DFT results

Q: What does DFT-LDA give for the (100) surface of Sn4GeTe5 in I4 (9.8 Å film)?
A: The CBM depth below vacuum is 3.97 eV.

Task: estimate the HSE result for M-LiTa3O8(110) (top layer O, then O, from the bulk band edges).
Answer: CBM depth below vacuum 5.19 eV

Q: What does r2SCAN+rVV10 give for CuInTeS(110) in Cc (top layer Cu, then S, from the bulk band edges)?
A: The CBM depth below vacuum is 4.82 eV.

Q: What does HSE give for Ta2Pt3S8(010) in Pbam (top layer S, then Pt and S, from the bulk band edges)?
A: The CBM depth below vacuum is 4.85 eV.

Q: What does DFT-LDA give for Zn3Se2Te(010) in Cc (12.3 Å thin film)?
A: The CBM depth below vacuum is 4.08 eV.

Q: What does r2SCAN+rVV10 give for BaSrCa2Se4(31-1) in P2/m (top layer BaSrCa2Se4, then BaSrCa2Se4, from the bulk band edges)?
A: The CBM depth below vacuum is 2.49 eV.

Task: estimate the HSE result for the (11-20) surface of Na4CdAs2 in R-3m (7.7 Å film).
Answer: CBM depth below vacuum 3.14 eV

Task: estimate the r2SCAN+rVV10 result for AgMnInTe3(010) in Cm (top layer AgMnInTe3, then AgMnInTe3, from the bulk band edges).
Answer: CBM depth below vacuum 4.30 eV

Q: What does r²SCAN give for Cs2PtF6(110) in Fm-3m (6.3 Å thin film)?
A: The CBM depth below vacuum is 3.65 eV.

Task: estimate the rMS-RPBEl result for a 2D sheet of HfSSe in C2/c (2 layers thick).
Answer: CBM depth below vacuum 4.89 eV

Task: estimate the HISS result for BaCuPS4(100) in I-4 (10.1 Å thin film).
Answer: CBM depth below vacuum 2.34 eV

Task: estimate the r²SCAN result for cubic ScF3(100) (top layer a half-occupied layer of F, then ScF2, from the bulk band edges).
Answer: CBM depth below vacuum 4.00 eV

Task: estimate the r²SCAN result for Sr2CuGe2O7(110) in P-421m (top layer Sr, then 2 O, from the bulk band edges).
Answer: CBM depth below vacuum 3.42 eV

Task: estimate the r2SCAN+rVV10 result for C8H18Cu3N12O6S2(10-1) in P-1 (top layer N, then CuHO, from the bulk band edges).
Answer: CBM depth below vacuum 4.95 eV

Q: What does HSE give for YMnAlO5(101) in Pbam (top layer a half-occupied layer of O, then a half-occupied layer of Al, a half-occupied layer of Al, YO4, a half-occupied layer of O and 2 Mn, from the bulk band edges)?
A: The CBM depth below vacuum is 3.81 eV.

Q: What does GGA-PBEsol give for Cd5S2Se3(100) in Imm2 (6.3 Å thin film)?
A: The CBM depth below vacuum is 4.15 eV.

Task: estimate the HSE result for the (001) surface of LaY15O24 in C2 (ending in YO3 over LaY, from the bulk band edges).
Answer: CBM depth below vacuum -0.04 eV

Task: estimate the r²SCAN result for NaAlF4(010) in Cmcm (top layer Na, then 2 F, from the bulk band edges).
Answer: CBM depth below vacuum 0.65 eV

Task: estimate the HSE result for nickel on the iridium site (NiIr) in a sheet of IrSF (1 out of 12) (remark: doubtful).
Answer: CBM depth below vacuum 5.53 eV

Task: estimate the HSE result for YScO3(10-11) in R-3 (top layer O, then Sc, from the bulk band edges).
Answer: CBM depth below vacuum 0.46 eV

Task: estimate the r²SCAN result for BaCaO2(101) in Pnma (top layer Ba, then O and Ba, from the bulk band edges).
Answer: CBM depth below vacuum -0.74 eV

Task: estimate the r²SCAN result for BeZnS2(010) in Cm (5.4 Å thin film).
Answer: CBM depth below vacuum 3.65 eV

Task: estimate the r2SCAN+U result for delafossite CuFeO2(01-15) in R-3m (top layer a half-occupied layer of Cu, then O, from the bulk band edges).
Answer: CBM depth below vacuum 4.05 eV

Q: What does HSE give for double perovskite La2MgIrO6(11-3) (top layer O, then 3 O, from the bulk band edges)?
A: The CBM depth below vacuum is 3.60 eV.